Simulation summary

At the DFT (r2SCAN) level, Mg3AgIn12 (P4/mmm, tetragonal) shows a formation energy of -0.04 eV/atom.
According to vdW-DF3-opt1, titanium triselenide (Cmcm, orthorhombic) has a formation energy of -0.87 eV/atom.
According to hybrid DFT (HSE06), ordered Ca2SnSe0.5S3.5 (Pm, monoclinic) has a formation energy of -1.49 eV/atom.
According to DFT (r2SCAN), CaPtN (P4/mmm, tetragonal) has a formation energy of -0.84 eV/atom.
At the DFT (r2SCAN) level, Ca2Cu3O5 (Cmmm, orthorhombic) shows a formation energy of -1.74 eV/atom.
At the SCAN+rVV10 level, UAgAl (P63/mmc) shows a formation energy of 0.00 eV/atom.
According to DFT (r2SCAN), Cu4Au3Al2 (P-1, triclinic) has a formation energy of -0.20 eV/atom.
At the r2SCAN+rVV10 level, C4H4CdN4O6 (P2_1/c, monoclinic) shows a formation energy of -0.29 eV/atom.
At the r2SCAN+rVV10 level, C12H8BrCuN2 (P-1, triclinic) shows a formation energy of 0.08 eV/atom.
According to r2SCAN+rVV10, (ClO2)RhF5 (P2_1/c, monoclinic) has a formation energy of -1.09 eV/atom.
At the DFT (r2SCAN) level, LaPtZnGa2 (Imm2) shows a formation energy of -0.82 eV/atom.
At the DFT (r2SCAN) level, Mn21Ga2C6 (C2, monoclinic) shows a formation energy of 0.01 eV/atom.
According to r2SCAN+D3(BJ)-ATM, SrCaHf3O8 (Cm, monoclinic) (remark: doubtful: it includes the strain energy of another functional's geometry) has a formation energy of -3.65 eV/atom.
According to DFT (r2SCAN), YNb2O5N (Pnma, orthorhombic) has a formation energy of -2.89 eV/atom.
At the DFT (PBEsol) level, Li4C4Bi (R-3m) shows a formation energy of -0.20 eV/atom.
According to DFT (r2SCAN), NbOsBi (F-43m, cubic) has a formation energy of 0.00 eV/atom.
According to DFT (PBEsol), Mg4AuIn (I422, tetragonal) has a formation energy of -0.22 eV/atom.
At the DFT (r2SCAN) level, Li2YAtO6 (R-3, rhombohedral) shows a formation energy of -1.76 eV/atom.
At the r2SCAN+U level, CaLa7Mn8O24 (Pm, monoclinic) shows a formation energy of -2.96 eV/atom.
According to PET-OMat-S (machine-learned potential), Co4FeVS8 (R3m, rhombohedral) has a formation energy of -0.51 eV/atom.
At the DFT (r2SCAN) level, La4SnGeO (Cmcm) shows a formation energy of -1.46 eV/atom.
At the DFT (r2SCAN) level, ordered GaSe0.5S0.5 (P2/m, monoclinic) (remark: doubtful: it includes the strain energy of another functional's geometry) shows a formation energy of -0.73 eV/atom.
According to DFT (r2SCAN), Fe4P3 (C2/m, monoclinic) has a formation energy of -0.33 eV/atom.
At the DFT (r2SCAN) level, Hf3SiN (Cmcm, orthorhombic) shows a formation energy of -1.25 eV/atom.